compound  symmetry  functional  smallest splitting between the lowest and next conduction bands near the conduction band minimum [eV]  electron effective mass in the lightest direction [m0]  effective electron mass m<sub>n</sub>* in the direction of largest mass [m0]  energy separation between the CBM and the opposite-spin conduction band edge [eV]  splitting between the lowest and next conduction bands at the conduction band minimum [eV]  smallest energy separation to the next band among states near the valence band maximum [eV]
La<sub>3</sub>CuSiSe<sub>7</sub>  #173  r2SCAN+rVV10  0.40  0.70  0.96  0.00  0.61  0.00